First-principles data

compound & symmetry & theory & result \\
\hline
Bi4Se7S & Cm & rev-vdW-DF2 & cell volume 654.9 Å³; number of formula units Z 2; volume per atom 27.29 Å³ \\
tetragonal Ca$_{2}$CuO$_{2}$Cl$_{2}$ & I4/mmm & MACE-MPA-0 (machine-learned potential) & unit cell volume 237.2 Å³; number of formula units Z 2; volume per atom 16.94 Å³ \\
hexagonal CsTiCl$_{3}$ & P6$_{3}$/mmc & PET-OMat-S (machine-learned potential) & volume of the conventional unit cell 288.9 Å³; number of formula units Z 2 \\
LaSnSbO6 & P312 & r2SCAN & unit cell volume (9 atoms) 128.8 Å³ \\
hexagonal Ca$_{3}$N & P6$_{3}$/mcm & r²SCAN+rVV10 & unit cell volume (Z = 2) 233.0 Å³ \\
half-Heusler LiCdP & F-43m & vdW-DF2 & cell volume 249.1 Å³; number of atoms in the cell 12; volume per atom 20.76 Å³ \\
danburite (CaSi$_{2}$B$_{2}$O$_{8}$) & - & HSEsol & unit-cell volume 536.1 Å³; number of atoms in the cell 52 \\
monoclinic CdHgZnS$_{3}$ & C2 & PBEsol & unit cell volume 487.7 Å³; number of formula units Z 4 \\
hexagonal AcCoNi$_{4}$ & P$\bar{6}$m2 & PBEsol & unit-cell volume 85.26 Å³; number of atoms in the cell 6 \\
orthorhombic ZnBeSe$_{2}$ & Pna2$_{1}$ & r²SCAN+rVV10 & cell volume 314.1 Å³; number of atoms in the cell 16 \\
KTl5Cl6 & C2/m & r²SCAN+rVV10 & conventional cell volume (24 atoms) 764.6 Å³; volume per atom 31.86 Å³ \\
trigonal GeSi$_{3}$O$_{8}$ & P3$_{2}$21 & HSE06 & unit cell volume 477.0 Å³; number of formula units Z 3; volume per atom 13.25 Å³ \\
FePtPd & Imm2 & PBE & conventional cell volume 87.31 Å³; number of formula units Z 2 \\
tetragonal PdPb$_{2}$ & I4/mcm & r²SCAN+rVV10 & volume of the conventional unit cell 277.8 Å³; number of atoms in the cell 12 \\
HfPdCu & P4/nmm & TM & unit-cell volume 94.07 Å³; number of formula units Z 2 \\
orthorhombic ordered W$_{0.5}$Mo$_{0.5}$ & Cmmm & PBEsol & unit cell volume (4 atoms) 62.06 Å³; volume per atom 15.52 Å³ \\
Ga4PAsSb2 & Amm2 & HSE06 & volume of the conventional unit cell 401.5 Å³; number of formula units Z 2; volume per atom 25.09 Å³ \\
tetragonal Ba$_{2}$YTaO$_{6}$ & P4/mmm & PBEsol & cell volume (Z = 1) 150.2 Å³ \\
orthorhombic MgSnO$_{2}$ & Imma & PBE+D3(BJ) & unit-cell volume (16 atoms) 261.7 Å³ \\
orthorhombic Ba$_{2}$HfOS$_{3}$ & Immm & r2SCAN & cell volume 339.5 Å³; number of formula units Z 2 \\
cubic Cs$_{2}$HfCl$_{6}$ & Fm$\bar{3}$m & PBE & unit cell volume (36 atoms) 1243 Å³ \\
BaCu2In3 & P6/mmm & r2SCAN & unit cell volume (Z = 1) 138.8 Å³ \\
cubic BaPdO$_{3}$ & Pm$\bar{3}$m & r2SCAN & cell volume V (Z = 1) 66.80 Å³ \\
tetragonal Sr$_{11}$Ru$_{4}$O$_{24}$ & I4$_{1}$/a & r2SCAN & conventional cell volume 2170 Å³; number of formula units Z 4 \\